Computed values

BaInAlTe4 (space group P4/nbm) | r2SCAN shifted to the HSE06 gap+SOC | ordinary-ray index of refraction at a wavelength of 589 nm: 2.91 | refractive index at 589 nm for light polarized along c: 3.28
MnNiAu (space group Cmcm) | r2SCAN | unsigned on-site spin magnetic moment (Mn, w/ SOC): 3.92 Bohr magnetons | unsigned on-site spin magnetic moment (Ni, w/ SOC): 0.62 Bohr magnetons
RaSr4Ti5O15 (space group P4/mmm) | r2SCAN | shortest Ti–O distance: 1.93 Å | shortest Sr–O distance: 2.73 Å | shortest Ra–O distance: 2.78 Å
LiYF4(101) (scheelite type)–Pt(111) interface | r2SCAN+rVV10 (remark: this method failed a lab check: a work of adhesion's change between two substrates) | interface separation energy: 0.480 J/m^2 | work of adhesion (lesser of the work of separation and twice the metal surface energy): 0.481 J/m^2 | contact angle θ: 140 deg
BiSiSe3 (space group R-3), absolute temperature 600 K | r2SCAN+rVV10 | cubic anharmonic force as a percentage of the harmonic force at classical thermal displacements: 24 | percentage share of four-phonon interactions in the scattering of heat-conducting phonons: 14 | wave-like tunneling share of κL in percent: 13
C16H20NiO10 (space group P-1) | r2SCAN+rVV10 | stiffness coefficient c44: 6.9 GPa | stiffness coefficient c55: 33.5 GPa | stiffness coefficient c66: 8.8 GPa | stiffness coefficient c14: -5.9 GPa | stiffness coefficient c15: 24.9 GPa | stiffness coefficient c16: -5.1 GPa
LaNi4As2 (space group R-3m) | r2SCAN | unscreened plasma frequency: 3.93 eV | rms band velocity at the Fermi level: 3.87 ×10⁵ m/s | ρλ: 12.9 ×10⁻¹⁶ Ω m² | min. plasma freq.: 2.24 eV | ωp,max: 4.55 eV | ρλ product along the best axis: 9.55 ×10⁻¹⁶ Ω m²
W2Cr3Mn (space group R-3m) | r2SCAN | occupation n_5d per W atom: 4.9 | barycentre of the filled part of the W 5d band referenced to the Fermi energy: -2.75 eV | occupation n_3d per Cr atom: 5.2 | barycentre of the filled part of the Cr 3d band referenced to the Fermi energy: -2.32 eV | occupation n_3d per Mn atom: 5.7 | barycentre of the filled part of the Mn 3d band referenced to the Fermi energy: -2.68 eV
FeNi2CuN (space group P4/mmm) | r2SCAN | ε2^inter(0.5 eV): 59 | ε2^inter(0.75 eV): 40 | ε2^inter(1 eV): 28 | ε2^inter(1.25 eV): 32 | ε2^inter(1.5 eV): 26 | ε2^inter(2 eV): 14
(20-21) NiAs-type IrSb surface | r2SCAN | surface energy: 1.0 J/m^2
ilmenite-type MgSiO3, Hf on the Mg site, sublattice concentration 1/14 | HSE06 (remark: doubtful: differences from other cells or methods may come from unequal k-meshes, smearings or other settings) | maximum site-projected spin moment: 0.814 Bohr magnetons
Y2AuSi3 (space group Fddd) | r2SCAN, from the optical spectrum | ωp,intra: 3.00 eV
Mg5MnSe6 (space group C2/m) | r2SCAN | pressure coefficient of the band gap dE_g/dP: 8.6 meV/GPa | theoretical volumetric deformation potential of the energy gap: -0.58 eV | theoretical volume deformation potential of the minimum direct band gap: -0.59 eV | volume scaling exponent of the magnetic moment: 0.04 | bulk modulus −V(∂P/∂V): 67.3 GPa
Eu2YbTaO6 (space group C2/m) | r2SCAN | shortest Ta–O distance: 1.99 Å | shortest Yb–O distance: 2.23 Å | shortest Eu–O distance: 2.43 Å
Ge3As2Te6 (space group R3m), holes | HSE06+SOC | thermopower at 600 K for a doping level of 1e+18 cm⁻³: 40 μV/K | thermopower at 600 K for a doping level of 1e+19 cm⁻³: 42 μV/K | thermopower at 600 K for a doping level of 1e+20 cm⁻³: 51 μV/K
Y12Ni5Ga (space group Immm) | r2SCAN | real permittivity ε′ at 633 nm: -2.3 | ε″(633 nm): 18
K2Ni3PdF12 (space group R-3m) | r2SCAN+U | θCW: -32 K
CuScSnS3 (space group P21/m) | r2SCAN | occupation n_3p per S atom: 4.8 | centre of gravity of the occupied S 3p states with respect to the top of the valence band: -3.42 eV
Ca3SnF2 (space group Cmcm), pressure: 1 GPa | HSE06 | average volume per atom: 23 Å³ per atom
BeSO4 (space group I-4), mobile holes (h⁺) | r2SCAN+SOC (remark: The holes are so heavy that they may hop rather than move in bands, which the calculation assumes) | maximum power factor per unit relaxation time (PF/τ) at 300 K: 19 ×10¹⁰ W/(m K² s) | maximum power factor per unit relaxation time (PF/τ) at 600 K: 17 ×10¹⁰ W/(m K² s) | maximum power factor per unit relaxation time (PF/τ) at 900 K: 16 ×10¹⁰ W/(m K² s)
Ga2AlTe3 (space group C2/m), mobile holes (h⁺) | r2SCAN+SOC | thermopower at 600 K for a doping level of 1e+18 cm⁻³: 584 μV/K | thermopower at 600 K for a doping level of 1e+19 cm⁻³: 386 μV/K | thermopower at 600 K for a doping level of 1e+20 cm⁻³: 195 μV/K | thermopower at 600 K for a doping level of 1e+21 cm⁻³: 57 μV/K
Tb2Ni2Sn (space group P4/mbm) | r2SCAN | ε2^inter(0.5 eV): 58 | ε2^inter(0.75 eV): 56 | ε2^inter(1 eV): 28 | ε2^inter(1.25 eV): 27 | ε2^inter(1.5 eV): 28 | ε2^inter(2 eV): 18
Au2Hg2Sc2TeS5 (space group P1) | HISS | average volume per atom: 26 Å³ per atom
Ti2NbAl5 (space group Pmm2) | rev-vdW-DF2 | average volume per atom: 16 Å³ per atom
Sr3Pa2MgP6 (space group C2/m) | HSE06 | theoretical minimum direct band gap: 1.50 eV | theoretical electronic band gap Eg with SOC included: 1.42 eV | theoretical direct band gap with SOC: 1.47 eV
CsLuMgSe3 (space group Cmcm) | r2SCAN+rVV10 | hole mass along the a-axis: 0.43 mₑ | hole mass parallel to the c-axis: 1.8 mₑ | b-axis hole mass mh,b: 4.2 mₑ
Ba2Ag3Zn4In (space group P-4m2) | r2SCAN | color coordinate L*: 86 | CIELAB a*: 0.00 | CIELAB b*: 4 | C*ab: 4
LaPtCu2Ga2 (space group Cmmm) | r2SCAN | magnitude of CQ(Cu): 7.27 MHz | highest nuclear quadrupole resonance frequency of copper: 3.66 MHz | zz component of the Ga electric-field-gradient tensor in its principal axis system: -6.19 ×10²¹ V/m² | asymmetry parameter of the electric field gradient at Ga: 0.45 | magnitude of CQ(Ga): 25.6 MHz | highest nuclear quadrupole resonance frequency of gallium: 13.2 MHz
Ge3Sb2O9 (space group P63/m) | r2SCAN+rVV10 | occupation n_5p per Sb atom: 1.4 | centre of gravity of the occupied Sb 5p states with respect to the top of the valence band: -3.61 eV | occupation n_2p per O atom: 5.0 | centre of gravity of the occupied O 2p states with respect to the top of the valence band: -3.28 eV
stannite Cu2HgGeS4 (space group I-42m), F on S's site | r2SCAN with HSE06 band edges | (1+/1−) charge transition level above the VBM: 0.94 eV | (1+/1−) charge transition level below the CBM: 0.15 eV
YZnAl (space group P63/mmc) | r2SCAN | stiffness coefficient c11: 174 GPa | stiffness coefficient c12: 36.5 GPa | stiffness coefficient c13: 45.5 GPa | stiffness coefficient c33: 96.6 GPa | stiffness coefficient c44: 69.1 GPa
SrLaTa2O3N3 (space group Pc) | r2SCAN | theoretical density: 8.51 g/cm^3 | ΔE vs. competing phases: 0 meV atom⁻¹ | cohesion energy: 6.92 eV atom⁻¹